DFT results

Task: estimate the r2SCAN meta-GGA result for Ba2La2Cu2Se3S3 (Pm) (+3% biaxial strain in the (001) plane).
Answer: E$_{strain}$ 14.13 meV atom⁻¹ and average of the two in-plane principal stresses (tension taken as positive) 2.602 GPa

Q: What does r2SCAN+rVV10 give for CsBeCrSe$_3$ (Cmcm) (at T = 300 K)?
A: The lattice heat conductivity is 3.3 W/m-K, the κ$_L$ (isotopically pure) is 3.4 W/m-K, the κ$_{ph}$ with boundary scattering for 100 nm grains is 2.5 W/m-K, the lattice thermal diffusivity (D$_{lat}$) is 2.1 mm²/s, the constant-volume volumetric heat capacity ρc_v is 1.55 MJ/(m³ K) and the C$_v$-weighted anharmonic phonon linewidth as % of frequency is 1.4.

Task: estimate the r2SCAN+rVV10 result for GeClBr (C2/m) (remark: without LO-TO splitting).
Answer: highest-frequency Γ mode without LO–TO splitting 287 cm^-1

Task: estimate the a dielectric-dependent hybrid+SOC result for La0.5Bi0.5ScO3/K0.5Ag0.5TaO3 on K0.5Ag0.5TaO3(001).
Answer: valence band offset of La$_{0.5}$Bi$_{0.5}$ScO$_3$ with respect to K$_{0.5}$Ag$_{0.5}$TaO$_3$ 0.658 eV, calculated band gap E$_g$ of La$_{0.5}$Bi$_{0.5}$ScO$_3$ 3.786 eV and calculated band gap E$_g$ of K$_{0.5}$Ag$_{0.5}$TaO$_3$ 3.584 eV

Q: What does r2SCAN+U give for BiNi$_2$FeO$_6$ (R3)?
A: The main component V$_{zz}$ of the EFG tensor at Bi is 9.24 ×10²¹ V/m², the Bi-site field-gradient asymmetry parameter is 0.00, the magnitude of e²qQ/h at the Bi site is 94.3 MHz, the highest ν$_{NQR}$(Bi) is 15.7 MHz, the main component V$_{zz}$ of the EFG tensor at Fe is 2.44 ×10²¹ V/m² and the Fe-site field-gradient asymmetry parameter is 0.00.

Q: What does SevenNet-0 (machine-learned potential) give for TaSn (P2$_1$3)?
A: The volume per atom is 20.5 Å3/atom.

Task: estimate the r2SCAN meta-GGA result for Hf$_3$InCN (P$\bar{3}$m1).
Answer: D(E$_F$) with spin-orbit interaction 0.32 per eV per atom

Q: What does r2SCAN meta-GGA give for Nb2Si2O8(SO4) (Cc)?
A: The effective mass of electrons is 6.40 m₀.

Q: What does r2SCAN+rVV10 give for non-crystalline GeSiTeSe (atomic ratio Ge:Si:Te:Se = 20:30:19:31) (remark: a learned potential made the glass; its conductivities tend to be high)?
A: The Cahill-Pohl minimum thermal conductivity at room temperature is 0.35 W/m-K, the high-temperature amorphous limit of thermal conductivity (Cahill–Pohl) is 0.36 W/m-K, the v$_L$ is 2.90 km s⁻¹ and the transverse sound velocity is 1.63 km s⁻¹.

Task: estimate the r2SCAN meta-GGA result for LaYAg$_2$ (P4/mmm).
Answer: K 62.3 GPa

Task: estimate the DFT-LDA result for CsPdI$_3$ (C2/m).
Answer: hole conductivity effective mass (directional harmonic mean) 1.290 m₀

Q: What does r2SCAN meta-GGA give for Ta$_3$W (P4/mmm)?
A: The energy width ΔE of the hyperbolic window is 0.00 eV and the average imaginary part of the interband relative permittivity (800–2500 nm) is 12.

Task: estimate the r2SCAN meta-GGA result for SrMg3Ga (P21/m).
Answer: Im ε$_{inter}$ at ħω = 3 eV 8.6 and Im ε$_{inter}$ at ħω = 5 eV 2.3

Q: What does r2SCAN+rVV10 give for BSF (P2$_1$/m)?
A: The effective mass of electrons is 0.50 m₀.

Task: estimate the r2SCAN+rVV10 result for C10H9ClO3 (P-1).
Answer: bulk modulus divided by modulus of rigidity 2.48, longitudinal elastic wave velocity (v$_l$) 3.80 km s⁻¹, transverse sound velocity 1.94 km s⁻¹, Debye-averaged speed of sound 2.18 km s⁻¹, Debye characteristic temperature 305 K and lower limit of lattice thermal conductivity 0.95 W/m-K

Q: What does r2SCAN meta-GGA give for La5CrPb3 (P-62m)?
A: The D(E$_F$) with spin-orbit interaction is 0.73 per eV per atom.

Task: estimate the r2SCAN with HSE06 band edges result for aluminum incorporated on the germanium sublattice (AlGe) in La$_3$CuGeS$_7$ (P6$_3$) (in the growth limit that most favours this defect) (remark: further charges may be stable).
Answer: defect formation energy at the valence band maximum (q = +1) 0.76 eV, defect formation energy at the valence band maximum (q = 0) 0.32 eV and defect formation energy at the valence band maximum (q = -1) 0.74 eV

Task: estimate the r2SCAN meta-GGA result for Ni$_2$AuIn$_2$ (P4/mbm) (remark: metallic, and in good metals electrons carry most of the heat).
Answer: bulk modulus divided by modulus of rigidity 3.90, longitudinal elastic wave velocity (v$_l$) 3.82 km s⁻¹, transverse sound velocity 1.67 km s⁻¹, Debye-averaged speed of sound 1.89 km s⁻¹, Debye characteristic temperature 223 K and lower limit of lattice thermal conductivity 0.63 W/m-K

Task: estimate the r2SCAN+rVV10 result for rhombohedral Ba8Bi3AsBr4 (R-3m).
Answer: main component V$_{zz}$ of the EFG tensor at Bi 12.8 ×10²¹ V/m², Bi-site field-gradient asymmetry parameter 0.23, magnitude of e²qQ/h at the Bi site 131 MHz, highest ν$_{NQR}$(Bi) 21.7 MHz, main component V$_{zz}$ of the EFG tensor at As 3.78 ×10²¹ V/m² and As-site field-gradient asymmetry parameter 0.00

Q: What does DFT-LDA give for Mg6MnGa2 (P-62m) (remark: not the ground state; doubtful: it includes the strain energy of another functional's geometry)?
A: The E$_f$ is 0.09 eV per atom.

Task: estimate the r2SCAN meta-GGA result for VRh$_4$Pt (Cmmm).
Answer: C$_{44}$ 188 GPa, C$_{55}$ 195 GPa and C$_{66}$ 189 GPa

Q: What does r2SCAN meta-GGA give for YCu$_2$AlGe (I4mm)?
A: The main component V$_{zz}$ of the EFG tensor at Y is 1.97 ×10²¹ V/m², the Y-site field-gradient asymmetry parameter is 0.00, the main component V$_{zz}$ of the EFG tensor at Cu is 1.74 ×10²¹ V/m², the Cu-site field-gradient asymmetry parameter is 0.06, the magnitude of e²qQ/h at the Cu site is 9.25 MHz and the highest ν$_{NQR}$(Cu) is 4.63 MHz.

Task: estimate the r2SCAN meta-GGA result for Co$_{14}$NiPd (Amm2).
Answer: main component V$_{zz}$ of the EFG tensor at Ni 0.84 ×10²¹ V/m², Ni-site field-gradient asymmetry parameter 0.35, magnitude of e²qQ/h at the Ni site 3.28 MHz, highest ν$_{NQR}$(Ni) 1.67 MHz, main component V$_{zz}$ of the EFG tensor at Pd 1.43 ×10²¹ V/m² and Pd-site field-gradient asymmetry parameter 0.22

Task: estimate the r2SCAN meta-GGA result for Sr$_6$N$_3$HCl$_2$ (P$\bar{3}$m1).
Answer: volume per atom 21.9 Å3/atom

Q: What does r2SCAN meta-GGA give for CuAgZn (Imm2)?
A: The Bader partial charge averaged over Cu sites is -0.05 e, the Bader partial charge averaged over Ag sites is -0.20 e and the Bader partial charge averaged over Zn sites is 0.25 e.

Task: estimate the r2SCAN meta-GGA result for ZnIn$_2$SnP$_4$ (I$\bar{4}$2m) (at T = 300 K).
Answer: median free path of the heat carriers 450 nm, median group velocity v$_g$ of the heat carriers 2.5 km s⁻¹ and thermal-conductivity-weighted median phonon lifetime 170 ps

Task: estimate the HSE06 hybrid DFT result for bromine incorporated on the selenium sublattice (BrSe) in K$_3$NbSe$_4$ (Pnma) (Wyckoff position 8d at (0.17, 0.57, 0.95)) (remark: further charges may be stable).
Answer: trap level E$_t$ − E$_v$ (0/+) 1.74 eV and trap depth E$_c$ − E$_t$ (0/+) 0.92 eV

Q: What does r2SCAN and r2SCAN+rVV10 give for Sr3In2As4 (Pnnm)?
A: The ε$_s$ is 16.8.

Task: estimate the r2SCAN meta-GGA result for L12 AgAu3 (Pm-3m).
Answer: E$_f$ -0.06 eV per atom

Task: estimate the r2SCAN meta-GGA result for Tb$_2$CuGe$_6$ (Amm2).
Answer: occupation n_4p per Ge atom 2.7 and DOS-weighted average of E − E$_F$ over occupied Ge 4p states -3.52 eV

Task: estimate the r2SCAN+SOC result for electrons in WMo2Se2S4 (P3m1) (remark: The undoped crystal's own electrons and holes change the coefficient by 10 μV/K or more up to 10¹⁹ per cm³ at 900 K, and the second set's often at heavier doping and lower temperature too. Those values hang on the gap, and on giving electrons and holes the same relaxation time. r2SCAN usually makes a gap too narrow. HSE06 gives these bands a gap of 1.08 eV).
Answer: Seebeck coefficient at 900 K and a carrier concentration of 1e+18 cm⁻³ -309 μV K⁻¹, Seebeck coefficient at 900 K and a carrier concentration of 1e+19 cm⁻³ -411 μV K⁻¹, Seebeck coefficient at 900 K and a carrier concentration of 1e+20 cm⁻³ -230 μV K⁻¹ and Seebeck coefficient at 900 K and a carrier concentration of 1e+21 cm⁻³ -106 μV K⁻¹

Q: What does r2SCAN+U give for MgNi$_2$O$_4$ (I4$_1$/amd)?
A: The G is 64.4 GPa, the Young's modulus E is 171 GPa, the transverse contraction ratio is 0.33, the mass per unit volume is 4.90 g/cm^3, the K is 168 GPa and the universal anisotropy factor A$_U$ is 1.4.